DFT results

SrInPaO5 (No. 15) was studied in r2SCAN, where its me* at 15° from the (100) plane normal equals 0.63 m_e, its electron effective mass me* at 15° from c equals 0.70 m_e and its electron effective mass me* along the b direction equals 0.71 m_e.
Within r2SCAN, SrZnAsO (No. 164) (at a temperature of 600 K) is found to have a median MFP of heat-carrying phonons of 30 nm, a thermal-conductivity-weighted median phonon group velocity of 2.5 km s⁻¹ and a thermal-conductivity-weighted median phonon lifetime of 10 ps.
Within r2SCAN, RbK2PdF5 (P4/mbm) is found to have an E_above_hull of 0.0 meV per atom, a cohesive energy Ec of 3.72 eV per atom and a crystal density of 3.81 g/cm3.
Within r2SCAN, Pd2PtAl (No. 140) is found to have a distance between the nearest palladium and aluminum atoms of 2.52 Å and a distance between the nearest platinum and aluminum atoms of 2.69 Å.